First-principles data

AuAgIn [F-43m] by PBEsol → cell volume (12 atoms) 258.2 Å³
KGaSe2 [I-42d] by PBEsol → unit cell volume 455.4 Å³, number of formula units Z 4
RuCuAl [F-43m] by rev-vdW-DF2 → unit cell volume (Z = 4) 182.9 Å³, volume per atom 15.24 Å³
Y2OH4 [R-3m] by PBEsol → unit cell volume (hexagonal axes, Z = 3) 198.4 Å³
DyMn6GaGe5 [P-6m2] by PBE → unit cell volume 189.3 Å³, number of formula units Z 1
MgTi3O6 [R3] by r²SCAN → cell volume V (hexagonal axes) 308.7 Å³, number of atoms in the cell 30
high tridymite (SiO2) by PBEsol → unit cell volume (Z = 4) 204.1 Å³
La3Mg4Sb5O21 [P1] by r²SCAN → volume of the conventional unit cell (66 atoms) 835.6 Å³
HgZnSeTe [Pmm2] by PBE → volume of the conventional unit cell (4 atoms) 119.4 Å³, volume per atom 29.85 Å³
PbGe [P3m1] by MACE-MPA-0 (machine-learned potential) → unit cell volume 173.5 Å³, number of atoms in the cell 6
Mg4Pb2Se5S [C2/m] by PBEsol → unit cell volume 538.7 Å³, number of atoms in the cell 24
Cd2SnPbPSb3 [P1] by PET-OMAD-S (machine-learned potential) → unit cell volume 258.5 Å³, number of formula units Z 1
YGe2InTe5 [P3m1] by rev-vdW-DF2 → conventional cell volume (9 atoms) 271.0 Å³
YAuGe [P63mc] by PBEsol → unit cell volume 121.7 Å³, number of formula units Z 2
Ta6Zn2AlIn3 [I4mm] by OFR2 → conventional cell volume 417.8 Å³, number of formula units Z 2
Mo2GeSi3 [Amm2] by PBEsol → unit cell volume 163.8 Å³, number of formula units Z 2